When orthorhombic Ho3Cu3AlSi2 in Pnma is calculated with r2SCAN, the cell volume (36 atoms) is 645.5 Å³ and the volume per atom is 17.93 Å³.

We ran r2SCAN-L on NbTaGe in I4/mmm and found that its cell volume (Z = 4) is 209.7 Å³ and its volume per atom is 17.48 Å³.

When orthorhombic ordered In0.8Al0.2As0.6Sb0.4 in Imm2 is calculated with PBEsol, the cell volume is 590.2 Å³ and the number of atoms in the cell is 20.

When Sr2HfZrO6 in I4/m is calculated with MACE-MPA-0 (machine-learned potential), the cell volume (20 atoms) is 283.6 Å³ and the volume per atom is 14.18 Å³.

When GeC in Cm is calculated with WC, the cell volume is 197.7 Å³ and the number of atoms in the cell is 16.

When cubic SrTiO3 is calculated with r2SCAN, the cell volume is 59.65 Å³ and the number of formula units Z is 1.

We ran r2SCAN on hexagonal SmPd2Al3 in P6/mmm and found that its cell volume (Z = 1) is 106.7 Å³.

We ran r2SCAN+rVV10 on orthorhombic Ba3ThTe7 in Imm2 and found that its cell volume (Z = 2) is 844.1 Å³.

We ran SevenNet-l3i5 (machine-learned potential) on triclinic ZrVTeS7 in P1 and found that its cell volume (Z = 1) is 205.8 Å³.

When tetragonal CsAuCl3 perovskite is calculated with MACE-MPA-0 (machine-learned potential), the cell volume (20 atoms) is 662.1 Å³.

We ran HSE06 on hexagonal BaTiO3 and found that its cell volume is 392.4 Å³ and its number of formula units Z is 6.

We ran r2SCAN on orthorhombic KMgPO4·6H2O in Pmn21 and found that its cell volume is 464.0 Å³ and its number of formula units Z is 2.

When half-Heusler TiPtSn is calculated with revPBE, the cell volume (Z = 4) is 245.4 Å³ and the volume per atom is 20.45 Å³.

We ran LDA on monoclinic TaNb2S6H3 in Cm and found that its cell volume is 337.7 Å³, its number of formula units Z is 2 and its volume per atom is 14.07 Å³.

We ran PET-OMAD-S (machine-learned potential) on cubic LiAg7 in Fm-3m and found that its cell volume is 522.8 Å³ and its number of atoms in the cell is 32.

When CuAlTe2 in I-42d is calculated with r2SCAN, the cell volume is 438.3 Å³ and the number of formula units Z is 4.